DFT results

## Ag₃CuSe₂ in No. 166
rVV10+SOC results
computed bandgap: 1.05 eV

## AgBr in No. 136
AM05 results
remark: doubtful
mean electronic dielectric constant ε∞: 4.479
long-wavelength index of refraction (isotropic average): 2.116
experimental value: AgBr (Fm-3m): electronic permittivity = 4.6 (from n squared), refractive index = 2.2 (infrared)